| Formula | Symmetry | Theory | Result |
|---|---|---|---|
| CaCl2F8 | P4/nbm | r²SCAN | conventional cell volume (22 atoms) 370.9 Å³; volume per atom 16.86 Å³ |
| PtRu | Pmmn | MACE-MPA-0 (machine-learned potential) | volume of the conventional unit cell 58.88 Å³; number of atoms in the cell 4; volume per atom 14.72 Å³ |
| W3Mo2N5 | P-6m2 | GGA-PBEsol | unit-cell volume 100.2 Å³; number of formula units Z 1; volume per atom 10.02 Å³ |
| Ga3Al8BiP12 | P1 | B3LYP | unit-cell volume (24 atoms) 527.5 Å³; volume per atom 21.98 Å³ |
| LuNi | Pnma | HSEsol | conventional cell volume (Z = 4) 145.3 Å³ |
| KH2N | Cm | HISS+SOC | volume of the unit cell 110.8 Å³; number of atoms in the cell 8; volume per atom 13.84 Å³ |
| GaAg3Sr | I4mm | GGA-PBEsol | cell volume V 219.8 Å³; number of formula units Z 2; volume per atom 21.98 Å³ |
| SbBSeS3 | P-1 | r2SCAN+rVV10 | unit cell volume (24 atoms) 577.0 Å³ |
| NaZn(OH)3 | P42bc | r²SCAN | volume of the conventional unit cell (64 atoms) 606.7 Å³ |
| VFeNiO5 | C2/c | PBE+U | volume of the unit cell 398.7 Å³; number of atoms in the cell 32; volume per atom 12.46 Å³ |
| Sn2PtPdSr | P4/nmm | r²SCAN | unit cell volume 232.5 Å³; number of formula units Z 2 |
| ZrTi5AlAs2 | Amm2 | r²SCAN | conventional cell volume 308.7 Å³; number of atoms in the cell 18 |
| NiLa5Ge2 | Pbam | r²SCAN | volume of the conventional unit cell 462.2 Å³; number of atoms in the cell 16 |
| Hf3ZrO8 | Amm2 | GGA-PBEsol | conventional cell volume 260.8 Å³; number of formula units Z 2; volume per atom 10.87 Å³ |
| orthorhombic Bi2Se3 | - | r²SCAN | unit cell volume (Z = 4) 594.5 Å³ |
| Y5Cu4Si4Br2 | P-3m1 | GGA-PBE | volume of the unit cell (15 atoms) 333.3 Å³ |
| ZrGeSiN4 | Cm | GGA-PBEsol | conventional cell volume (28 atoms) 304.5 Å³ |
| WMnRuAl | F-43m | HSE | cell volume (Z = 4) 211.7 Å³ |
| Li5SbO5 | C2/m | GGA-PBEsol | unit cell volume 214.1 Å³; number of formula units Z 2; volume per atom 9.732 Å³ |
| Pd2La2Mg3 | C2/m | MACE-MPA-0 (machine-learned potential) | unit cell volume (14 atoms) 338.2 Å³ |
| NiCo8LaSi4 | I4/mcm | r²SCAN | volume of the conventional unit cell 692.7 Å³; number of atoms in the cell 56 |
| AlIn4As4Sb | R3m | r2SCAN+rVV10+SOC | unit cell volume (hexagonal axes) 846.6 Å³; number of formula units Z 3; volume per atom 28.22 Å³ |
| HfZrO4 | I41/a | N12 | cell volume 260.9 Å³; number of formula units Z 4 |
| Pd14Y5 | P-1 | r²SCAN | unit-cell volume (19 atoms) 339.7 Å³ |
| GaFe4W2V | Pmmm | PET-OMat-S (machine-learned potential) | cell volume V (8 atoms) 102.6 Å³ |
| ZrCu2Ga | Fm-3m | SevenNet-0 (machine-learned potential) | volume of the unit cell (Z = 4) 244.1 Å³ |
| ScInGaAlN4 | Pm | PET-OMAD-S (machine-learned potential) | cell volume (8 atoms) 101.7 Å³; volume per atom 12.71 Å³ |
| Ba3LaHf2Zr2O12 | R-3 | r²SCAN | cell volume V (hexagonal axes) 1741 Å³; number of atoms in the cell 120; volume per atom 14.51 Å³ |
| Hf3O | R-3c | r²SCAN | unit cell volume (hexagonal axes, 24 atoms) 411.4 Å³; volume per atom 17.14 Å³ |
| TiVRu2 | P4/mmm | PET-OMAD-S (machine-learned potential) | unit cell volume 54.37 Å³; number of formula units Z 1 |
| Sn2Gd | Cmcm | GGA-PBEsol | conventional cell volume 307.4 Å³; number of formula units Z 4; volume per atom 25.62 Å³ |
| La4AsTe3 | Cmmm | HSE | cell volume 523.0 Å³; number of atoms in the cell 16; volume per atom 32.69 Å³ |